Simulation summary

We ran HSE on interstitial Sb in GaAlSb2 in I-42d (remark: further charges may be stable) and found that its (+1/−1) charge transition level above the VBM is 0.68 eV and its (+1/−1) charge transition level below the CBM is 0.73 eV.
We ran r2SCAN+rVV10 on a (11$\bar{2}$1)-oriented surface of Au$_3$BrCs$_2$ in P$\bar{3}$m1 and found that its surface energy is 0.50 J/m^2.
When Pd4BiSb12 in Im-3 is calculated with r2SCAN+rVV10 (remark: metallic, and in good metals electrons carry most of the heat), the K/μ is 3.03, the longitudinal sound velocity is 3.84 km/s, the transverse sound velocity is 1.84 km/s, the Debye-averaged speed of sound is 2.06 km/s, the θ$_D$ is 210 K and the minimal lattice thermal conductivity (k$_{min}$) is 0.49 W/(m·K).
When a sheet of SbSnTe$_3$ in P2$_1$/m (2-layer) is calculated with r2SCAN+rVV10, the cleavage energy is 0.36 J/m^2.
When Ba$_2$La$_2$NiO$_{12}$Te$_2$ in R$\bar{3}$ is calculated with r2SCAN+U, the V$_{zz}$(Te) is 4.58 ×10²¹ V/m² and the quadrupole asymmetry parameter for tellurium is 0.02.
We ran r2SCAN with HSE06 band edges on an interstitial H atom in HgP$_2$ in Pna2$_1$ (growth conditions most conducive to defect formation) and found that its formation energy ΔE$_f$ with the Fermi level at the center of the bandgap is 1.36 eV.
When MnSi in P2$_1$/c is calculated with r²SCAN, the average Bader volume per Mn atom is 10.8 Å3 and the average Bader volume per Si atom is 12.7 Å3.
We ran r²SCAN on Mg2Si in Fm-3m and found that its minimum optical phonon frequency ω$_{min}$ at the Γ point (imaginary modes negative) is 266.5 cm^-1, its isotropic average of the lattice thermal conductivity tensor at 300 K is 12.85 W/(m·K) and its lattice thermal conductivity (κ$_{xx}$ + κ$_{yy}$ + κ$_{zz}$)/3 at 300 K with one isotope per element is 13.96 W/(m·K). In the lab, Mg2Si (Fm-3m) shows a thermal conductivity of 7.9 W/(m K) (antifluorite, lattice part).